monoclinic YCBr (space group C2/m)
functional: r²SCAN+rVV10
elastic stiffness C11: 86.9 GPa
elastic stiffness C12: 18.2 GPa
elastic stiffness C13: 16.6 GPa
elastic stiffness C22: 115 GPa
elastic stiffness C23: 14.0 GPa
elastic stiffness C33: 39.5 GPa

orthorhombic CuHgSI (space group Pna2$_1$)
functional: r²SCAN+rVV10 and r²SCAN
elastic stiffness C11: 63.3 GPa
elastic stiffness C12: 35.0 GPa
elastic stiffness C13: 27.3 GPa
elastic stiffness C22: 53.2 GPa
elastic stiffness C23: 28.5 GPa
elastic stiffness C33: 69.0 GPa

monoclinic YO(OH)
functional: DFT-r2SCAN
elastic stiffness C46: 11.9 GPa

Ca2ZnAl7 (space group P-4m2)
functional: DFT-r2SCAN
elastic stiffness C11: 91.3 GPa
elastic stiffness C12: 50.3 GPa
elastic stiffness C13: 32.7 GPa
elastic stiffness C33: 150 GPa
elastic stiffness C44: 36.8 GPa
elastic stiffness C66: 31.3 GPa

monoclinic intermetallic RuZn$_2$Ga (space group P2$_1$/m)
functional: DFT-r2SCAN
elastic stiffness C44: 62.6 GPa
elastic stiffness C55: 44.1 GPa
elastic stiffness C66: 74.1 GPa
elastic stiffness C15: 46.1 GPa
elastic stiffness C25: -15.7 GPa
elastic stiffness C35: -11.1 GPa

triclinic CsPO$_2$S (space group P-1)
functional: r²SCAN+rVV10
elastic stiffness C24: 3.0 GPa
elastic stiffness C25: -1.8 GPa
elastic stiffness C26: -3.4 GPa
elastic stiffness C34: -1.5 GPa
elastic stiffness C35: 3.8 GPa
elastic stiffness C36: -0.2 GPa

trigonal Ba$_3$P$_6$O$_6$N$_8$ (space group P-3)
functional: DFT-r2SCAN
elastic stiffness C11: 226 GPa
elastic stiffness C12: 70.3 GPa
elastic stiffness C13: 40.5 GPa
elastic stiffness C33: 141 GPa
elastic stiffness C44: 46.4 GPa
elastic stiffness C14: 18.2 GPa

Li2BeSiO4 (space group Pc)
functional: DFT-r2SCAN
elastic stiffness C46: -1.6 GPa